1. Cd4 S1 Te5 Zn2 (Cm, #8), Sb_Te center (site 1 of 5), 1 in 15: r²SCAN calculated largest energy gap near the Fermi level 0.820 eV, calculated highest occupied to lowest unoccupied eigenvalue gap 0.000 eV